LDA gives NbTaIn$_2$O$_8$ (P2) a cell volume of 141.6 Å³ and a number of formula units Z of 1.
r2SCAN predicts that AgCrSnSe2S2 (Imm2) has a cell volume of 623.0 Å³ and a number of formula units Z of 4.
r2SCAN gives Ho6BiO12 (R-3) a cell volume (hexagonal axes, 57 atoms) of 777.5 Å³.
r2SCAN predicts that Ga$_2$Zn (I4/mmm) has a cell volume (Z = 2) of 99.30 Å³.
r²SCAN+rVV10 predicts that SnInNaBr$_4$ (P2$_1$/m) has a cell volume (14 atoms) of 455.7 Å³.
OFR2 predicts that MgCd3Te4 (C2/m) has a cell volume (16 atoms) of 430.6 Å³.
r²SCAN+rVV10 gives Sc5HfC4 (C2/m) a cell volume of 308.6 Å³, a number of atoms in the cell of 20 and a volume per atom of 15.43 Å³.
OFR2 gives ScGa2AlN4 (P3m1) a cell volume (8 atoms) of 95.00 Å³.
r²SCAN+U predicts that YFeB$_2$O$_6$ (P$\bar{3}$1c) has a cell volume (Z = 2) of 208.4 Å³ and a volume per atom of 10.42 Å³.
r2SCAN gives SnU (I4$_1$/amd) (remark: doubtful: the cell isn't fully relaxed) a cell volume of 212.1 Å³ and a number of atoms in the cell of 8.
HISS predicts that Ga$_2$InBSb$_4$ (Pm) has a cell volume (Z = 1) of 214.9 Å³.
PBEsol gives ScPdO$_2$ (R$\bar{3}$m) a cell volume (hexagonal axes) of 153.6 Å³, a number of formula units Z of 3 and a volume per atom of 12.80 Å³.
r2SCAN predicts that Hf$_{12}$Te$_3$S (P1) has a cell volume of 339.8 Å³, a number of atoms in the cell of 16 and a volume per atom of 21.24 Å³.
PET-OMAD-S (machine-learned potential) gives Ir$_3$RuSc$_4$ (Im$\bar{3}$m) a cell volume (Z = 2) of 257.1 Å³.
PBE predicts that Ca$_2$Sb (I4/mmm) has a cell volume (12 atoms) of 386.2 Å³.
non-SCC DFTB (tight binding) gives 33R-SiC (R3m) a cell volume (hexagonal axes, Z = 33) of 695.9 Å³ and a volume per atom of 10.54 Å³.
PBEsol predicts that Cu$_3$Pt (I4/mmm) has a cell volume (16 atoms) of 197.2 Å³.
r²SCANh predicts that LaAsS (Pnma) has a cell volume (24 atoms) of 581.0 Å³.
SevenNet-l3i5 (machine-learned potential) gives Co$_7$Mo$_6$ (R$\bar{3}$m) a cell volume (hexagonal axes) of 498.3 Å³ and a number of atoms in the cell of 39.
PET-OMAD-S (machine-learned potential) predicts that Sn$_3$Si$_2$C$_3$ (Amm2) has a cell volume of 281.4 Å³, a number of formula units Z of 2 and a volume per atom of 17.59 Å³.
PBEsol predicts that Ag$_2$AsS$_3$ (Imm2) has a cell volume (12 atoms) of 260.4 Å³.
LDA gives 4H-ZnS (P63mc) a cell volume of 152.3 Å³ and a number of atoms in the cell of 8.
r2SCAN gives TiTaN (P4/nmm) a cell volume of 75.55 Å³ and a number of formula units Z of 2.
PBE gives Al$_2$Cu$_3$Ag$_3$ (Pm) a cell volume of 119.1 Å³, a number of formula units Z of 1 and a volume per atom of 14.89 Å³.